Simulation summary

* YbMn2Si2 (I4/mmm): r²SCAN volume of the conventional unit cell (Z = 2) 167.2 Å³
* Ti2Mo5Co (Pmmm): r²SCAN volume of the conventional unit cell (8 atoms) 120.5 Å³